YPd5Ge (space group P4/mmm, No. 123) | DFT-PBEsol | cell volume (7 atoms): 114.7 Å³
KScF4 (space group I-4m2) | DFT-PBE | cell volume: 211.5 Å³ | number of atoms in the cell: 12
GaAl2N3 (space group Pm, No. 6) | PET-MAD-S 1.6 (machine-learned potential) | cell volume: 129.0 Å³ | number of atoms in the cell: 12 | volume per atom: 10.75 Å³
KLaTi2O6 (space group I-42m, No. 121) | SevenNet-0 (machine-learned potential) | cell volume (20 atoms): 243.3 Å³
WSbBi (space group I4/mmm) | rev-vdW-DF2 | cell volume: 306.7 Å³ | number of atoms in the cell: 12
theta-Ni2Si | LAK | cell volume (6 atoms): 66.20 Å³ | volume per atom: 11.03 Å³
Pb2HgO2Cl2 (space group C2/m) | HSE06+D3 | cell volume (14 atoms): 295.7 Å³ | volume per atom: 21.12 Å³
Ta2PdSi2 (space group Immm) | r²SCAN+SOC | cell volume: 149.9 Å³ | number of formula units Z: 2
BaSrDyTaO6 (space group F-43m, No. 216) | SevenNet-0 (machine-learned potential) | cell volume: 610.0 Å³ | number of atoms in the cell: 40
SnSi2O6 (space group C2, No. 5) | DFT-PBEsol | cell volume: 254.7 Å³ | number of atoms in the cell: 18 | volume per atom: 14.15 Å³
Fe2Pt2Ni5 (space group C2/m, No. 12) | MACE-MPA-0 (machine-learned potential) | cell volume (18 atoms): 223.1 Å³
HfTaAg (space group P4/nmm) | MACE-MPA-0 (machine-learned potential) | cell volume (6 atoms): 114.5 Å³
AgBi3O6 (space group P2/m, No. 10) | DFT (LDA) | cell volume (10 atoms): 149.3 Å³
Ba8Sr8Ti15SnO48 (space group Imm2, No. 44) | r²SCANh | cell volume (160 atoms): 1987 Å³
luzonite-type InGa3As4 | DFT-PBEsol | cell volume: 192.0 Å³ | number of formula units Z: 1 | volume per atom: 24.00 Å³
pyrite-type NiSe2 | r²SCAN+rVV10 | cell volume (12 atoms): 215.2 Å³
Sc4Ta2B3C (space group P1, No. 1) | HSEsol | cell volume: 155.0 Å³ | number of formula units Z: 1 | volume per atom: 15.50 Å³
RhI3 (space group P-1, No. 2) | r²SCAN+rVV10 | cell volume: 509.9 Å³ | number of formula units Z: 4
Ag2Bi2O2SSe (space group P4mm, No. 99) | rVV10 | cell volume: 154.0 Å³ | number of formula units Z: 1
TiZr3S6Se2 (space group R-3m) | DFT-PBEsol | cell volume (hexagonal axes): 798.7 Å³ | number of formula units Z: 3
KRuIrO6 (space group P312, No. 149) | DFT-r2SCAN | cell volume (Z = 1): 137.0 Å³
Fe2TiSi (space group Fm-3m, No. 225) | DFT-HSE06 | cell volume (16 atoms): 177.6 Å³ | volume per atom: 11.10 Å³
InGeTe2 (space group P4/mmm, No. 123) | DFT-PBEsol | cell volume (Z = 1): 109.9 Å³
Ba2Sr (space group Cmcm, No. 63) | r²SCAN+rVV10 | cell volume: 722.6 Å³ | number of formula units Z: 4